{"formula": "ZnIn2SnSb4", "sg": "I-42m", "xc": "r2SCAN+rVV10", "remark": "may be too low, without LO-TO splitting", "upper limit of the phonon spectrum [cm^-1]": 195}
{"formula": "Mg2InWO6", "sg": "P1", "xc": "r2SCAN+U", "upper limit of the phonon spectrum [cm^-1]": 802, "highest zone-center longitudinal optical phonon frequency [cm^-1]": 800, "average phonon frequency ⟨ω⟩ [cm^-1]": 369, "Debye temp. (from avg. phonon frequency) [K]": 709, "largest gap in the vibrational density of states (VDOS) [cm^-1]": 44, "phonon zero-point energy EZP [meV atom⁻¹]": 68.7}
{"formula": "Y3SnC", "sg": "Pm-3m", "xc": "DFT (r2SCAN)", "upper limit of the phonon spectrum [cm^-1]": 512, "average phonon frequency ⟨ω⟩ [cm^-1]": 194, "Debye temp. (from avg. phonon frequency) [K]": 372, "largest gap in the vibrational density of states (VDOS) [cm^-1]": 133, "phonon zero-point energy EZP [meV atom⁻¹]": 36.0, "constant-volume specific heat capacity at 298 K [J/g·K]": 0.285}
{"formula": "C2HgIKN2", "sg": "Cmcm", "xc": "r2SCAN+rVV10", "upper limit of the phonon spectrum [cm^-1]": 2241, "average phonon frequency ⟨ω⟩ [cm^-1]": 366, "Debye temp. (from avg. phonon frequency) [K]": 702, "largest gap in the vibrational density of states (VDOS) [cm^-1]": 1802, "phonon zero-point energy EZP [meV atom⁻¹]": 68.1, "constant-volume specific heat capacity at 298 K [J/g·K]": 0.348}
{"formula": "LaMnN2", "sg": "Pmmn", "xc": "DFT (r2SCAN)", "upper limit of the phonon spectrum [cm^-1]": 734, "highest zone-center longitudinal optical phonon frequency [cm^-1]": 672, "average phonon frequency ⟨ω⟩ [cm^-1]": 298, "Debye temp. (from avg. phonon frequency) [K]": 572, "largest gap in the vibrational density of states (VDOS) [cm^-1]": 0, "phonon zero-point energy EZP [meV atom⁻¹]": 55.5}
{"formula": "Br5P", "sg": "Pbcm", "xc": "r2SCAN+rVV10", "upper limit of the phonon spectrum [cm^-1]": 476, "highest zone-center longitudinal optical phonon frequency [cm^-1]": 470, "average phonon frequency ⟨ω⟩ [cm^-1]": 152, "Debye temp. (from avg. phonon frequency) [K]": 291, "largest gap in the vibrational density of states (VDOS) [cm^-1]": 219, "phonon zero-point energy EZP [meV atom⁻¹]": 28.2}
{"formula": "N-phase NaNbO3", "xc": "DFT (r2SCAN)", "upper limit of the phonon spectrum [cm^-1]": 916, "average phonon frequency ⟨ω⟩ [cm^-1]": 337, "Debye temp. (from avg. phonon frequency) [K]": 646, "largest gap in the vibrational density of states (VDOS) [cm^-1]": 177, "phonon zero-point energy EZP [meV atom⁻¹]": 62.7, "constant-volume specific heat capacity at 298 K [J/g·K]": 0.600}
{"formula": "Bi2GeO5", "sg": "Cmc2_1", "xc": "DFT (r2SCAN)", "upper limit of the phonon spectrum [cm^-1]": 864, "highest zone-center longitudinal optical phonon frequency [cm^-1]": 861, "average phonon frequency ⟨ω⟩ [cm^-1]": 314, "Debye temp. (from avg. phonon frequency) [K]": 603, "largest gap in the vibrational density of states (VDOS) [cm^-1]": 139, "phonon zero-point energy EZP [meV atom⁻¹]": 58.4}
{"formula": "Ag3VTe4", "sg": "P-43m", "xc": "r2SCAN+rVV10", "upper limit of the phonon spectrum [cm^-1]": 266, "highest zone-center longitudinal optical phonon frequency [cm^-1]": 259, "average phonon frequency ⟨ω⟩ [cm^-1]": 124, "Debye temp. (from avg. phonon frequency) [K]": 237, "largest gap in the vibrational density of states (VDOS) [cm^-1]": 89, "phonon zero-point energy EZP [meV atom⁻¹]": 23.0}
{"formula": "CaCu2S2", "sg": "P-3m1", "xc": "DFT (r2SCAN)", "upper limit of the phonon spectrum [cm^-1]": 351, "highest zone-center longitudinal optical phonon frequency [cm^-1]": 328, "average phonon frequency ⟨ω⟩ [cm^-1]": 176, "Debye temp. (from avg. phonon frequency) [K]": 337, "largest gap in the vibrational density of states (VDOS) [cm^-1]": 12, "phonon zero-point energy EZP [meV atom⁻¹]": 32.7}
{"formula": "AlInO5Sr2", "sg": "Cmc2_1", "xc": "DFT (r2SCAN)", "upper limit of the phonon spectrum [cm^-1]": 812, "highest zone-center longitudinal optical phonon frequency [cm^-1]": 812, "average phonon frequency ⟨ω⟩ [cm^-1]": 326, "Debye temp. (from avg. phonon frequency) [K]": 626, "largest gap in the vibrational density of states (VDOS) [cm^-1]": 16, "phonon zero-point energy EZP [meV atom⁻¹]": 60.7}
{"formula": "B4LaMo3O12", "sg": "R32", "xc": "r2SCAN+U", "upper limit of the phonon spectrum [cm^-1]": 1417, "highest zone-center longitudinal optical phonon frequency [cm^-1]": 1417, "average phonon frequency ⟨ω⟩ [cm^-1]": 521, "Debye temp. (from avg. phonon frequency) [K]": 1000, "largest gap in the vibrational density of states (VDOS) [cm^-1]": 209, "phonon zero-point energy EZP [meV atom⁻¹]": 96.9}